1. U₃Pt₄ [R3̄]: DFT (r2SCAN) DOS at E_F 1.33 per eV per atom
2. YCu₄ [I4/mmm]: DFT (r2SCAN) DOS at E_F 0.40 per eV per atom